DFT results

orthorhombic TaNiGe (space group Pnma, #62), (100) facet, 9.3 Å film
functional: r2SCAN
surface energy: 2.82 J/m2

Co2(SeO3)F2 (space group Pnma), (011) surface, ending in O over Se
functional: r2SCAN+U
surface energy: 0.47 J/m2

RhAu4 (space group I4/m), (101) surface
functional: r2SCAN+rVV10
surface energy: 1.74 J/m2

tetragonal PbB<sub>2</sub>Se<sub>4</sub> (space group I422, #97), (100) facet, 7.4 Å film
functional: LDA
remark: doubtful: it includes the strain energy of another functional's geometry
surface energy: 0.32 J/m2

orthorhombic CuSbSe (space group Pnma, #62), (100) facet, terminated by CuSe over Sb
functional: r2SCAN
surface energy: 0.36 J/m2

rhombohedral Li<sub>2</sub>AgGe (space group R-3m, #166), (10-14) facet, terminated by 2 Li over AgGe
functional: r2SCAN
surface energy: 0.71 J/m2

tetragonal PdAg<sub>3</sub> (space group I4/mmm, #139), (100) facet
functional: r2SCAN
surface energy: 1.18 J/m2

rhombohedral YPd<sub>4</sub>Ga<sub>3</sub> (space group R3, #146), (10-11) facet
functional: r2SCAN
surface energy: 1.11 J/m2

Sb4Te3 (space group R-3m), (10-11) surface, ending in Te over Sb
functional: r2SCAN+rVV10
surface energy: 0.51 J/m2

tetragonal Sr<sub>2</sub>MgWO<sub>6</sub> (strontium magnesium tungstate) (space group I4/m, #87), (100) facet, terminated by O over O
functional: r2SCAN
surface energy: 1.26 J/m2

cubic VFe<sub>2</sub>Be (space group Fm-3m, #225), (331) facet
functional: r2SCAN
surface energy: 2.53 J/m2

orthorhombic Tl<sub>2</sub>Cu<sub>2</sub>GeTe<sub>4</sub> (space group Fmm2, #42), (100) facet
functional: r2SCAN
surface energy: 0.20 J/m2

tetragonal Fe<sub>6</sub>AlGe (space group P4/mmm, #123), (312) facet
functional: r2SCAN
surface energy: 2.16 J/m2

oldhamite (calcium sulfide), (110) facet, terminated by a half-occupied layer of CaS over CaS
functional: r2SCAN
surface energy: 0.81 J/m2

monoclinic Ag<sub>2</sub>Hg<sub>2</sub>GaAsSe<sub>6</sub> (space group Cm, #8), (100) facet
functional: r2SCAN+rVV10
surface energy: 0.36 J/m2

Sr2FeMoO6 (space group Fm-3m), (100) surface
functional: r2SCAN
surface energy: 1.21 J/m2